First-principles data

| Crystal | Space group | Case | Functional | Remark | Result | experimental value |
|---|---|---|---|---|---|---|
| Y3In | I4/mmm | - | r2SCAN | - | net magnetization 0.00 μB per atom | - |
| BaV(PO4)2 | C2/m | at 300 K | r2SCAN+U | - | 50% thermal conductivity accumulation frequency at 100 nm grain size 135 cm^-1; 90% thermal conductivity accumulation frequency at 100 nm grain size 401 cm^-1 | - |
| Cu6ZnFe2Ge3S12 | I-4 | temperature: 300 | HSE06 | - | four-phonon scattering fraction for heat-carrying phonons at 300 K (BTE, HSE06) 13.5 %; Λ at κ_cum/κ_L = 0.5 (HSE06 phonon BTE, 300 K) 134.5 nm | - |
| Ba4LaTa10O30 | Imm2 | - | r2SCAN | - | Bader partial charge averaged over Ba sites 1.66 e; Bader partial charge averaged over La sites 2.14 e; Bader partial charge averaged over Ta sites 3.02 e; Bader partial charge averaged over O sites -1.30 e | - |
| amorphous Si93Sr7 oxide | - | - | r2SCAN+rVV10 | a learned potential made the glass | mass density (ρ) 2.373 g/cm^3; E 65.8 GPa; mean cation coordination number 4.16; average bond distance 1.729 angstrom; energy of formation -2.99 eV per atom | - |
| Al4N3P | Cm | sheared by +0.75% between the [010] and [100] axes | PBEsol | without LO-TO splitting | highest optical phonon frequency at Γ 641 cm^-1 | - |
| a-Zr-Cu-Ni-Nb-Ti (20 at.% Cu, 20 at.% Ni, 15 at.% Nb and 15 at.% Ti, balance Zr) | - | - | r2SCAN | a learned potential made the glass | harmonic heat capacity at 100 K 0.227 kJ/(kg K); harmonic heat capacity at 150 K 0.280 kJ/(kg K); harmonic heat capacity at 200 K 0.305 kJ/(kg K); harmonic heat capacity at 250 K 0.317 kJ/(kg K); harmonic heat capacity at 300 K 0.324 kJ/(kg K); harmonic heat capacity at 400 K 0.332 kJ/(kg K) | - |
| Ge4As2Te7(0001) [R-3m] grown on MoSe2(0001) [P63/mmc] | - | - | r2SCAN+rVV10 with HSE06 band edges | - | VBO (Ge4As2Te7 relative to MoSe2) 0.593 eV; CBO (Ge4As2Te7 relative to MoSe2) -0.644 eV | - |
| scrutinyite (lead dioxide) | - | interstitial hydrogen atom (H_i), Δμ from equilibrium with the host's decomposition products | r2SCAN with HSE06 band edges | further charges may be stable; Its formation energy is below zero at every Fermi level, so either the crystal takes up this defect in bulk, or a competing phase that would limit it isn't listed | ΔE_f(q = +1) with the Fermi energy at the VBM -1.86 eV | - |
| MgSn2O5 | Cmcm | temperature: 600 K | r2SCAN | - | cubic-to-harmonic force ratio in percent at classical thermal displacements 19; percentage of the inverse lifetime of heat-carrying phonons due to four-phonon collisions 19; percentage contribution of tunneling to thermal conductivity 10 | - |
| BaBi2O6 | P-31m | - | DD-r2SCANH with spin-orbit coupling | - | calculated bandgap energy 3.81 eV | optical gap 2.6 eV (diffuse reflectance) |
| Hf2Nb2CN3 | Pmm2 | - | LAK | - | electronic DOS in a window of about ±0.2 eV centered on the Fermi energy 0.312 states/eV per atom | - |